Computed values

Ge₂Te₃ in P3̄1m, trigonal, temperature: 600, bands: hse06, carriers: electrons, doping: 19 by perturbation theory (r²SCAN) → ε_∞ used in AMSET 11.6
KAlSb₄ in Pnma, orthorhombic by perturbation theory (r²SCAN) → ε_∞ used in AMSET 11.2
AgCuIn₁₀S₁₆ in P4̄m2, tetragonal by perturbation theory (r²SCAN) → ε_∞ used in AMSET 7.3
La₃Au₃Sb₄ in I4̄3d, cubic, temperature: 600, bands: hse06, carriers: holes, doping: 19 by perturbation theory (r²SCAN) → ε_∞ used in AMSET 22.5